Rb2LiUS4 in #10 was studied in r2SCAN+rVV10, where its total magnetic moment equals 0.00 μB/formula unit. Within r2SCAN+rVV10, beryllium imide in No. 31 is found to have a total magnetic moment of 0.00 μB/formula unit. Hg3Nb3O9Se in I-42d was studied in r²SCAN, where its net moment per formula unit equals 0.00 μB. Within r²SCAN, RhPtSb in No. 62 is found to have a net magnetic moment of 0.00 μB per formula unit. Within r²SCAN, LiZn<sub>2</sub>GaO<sub>4</sub> in No. 121 is found to have a magnetic moment per formula unit of 0.00 μB. Within r2SCAN+rVV10, BaMnSnSe<sub>4</sub> in No. 43 is found to have a total magnetic moment per formula unit of 0.00 μB. Sb<sub>12</sub>SiO<sub>20</sub> in No. 197 was studied in r²SCAN, where its magnetic moment equals 0.00 μB per formula unit. Within r2SCAN+rVV10, NdOSe in No. 64 (remark: 4f moments left out) is found to have a magnetic moment of 0.00 μB per formula unit.